{"formula": "barium manganese oxide (BaMn2O4)", "sg": "P21/m, #11", "xc": "Boltzmann equation in r2SCAN+U", "proportion of κ_lat due to intermode phonon tunnelling at room temperature (Boltzmann transport, r²SCAN+U) [%]": 8.00, "mean fractional phonon linewidth ⟨Γ/ω⟩ at room temperature from r²SCAN+U [%]": 2.7}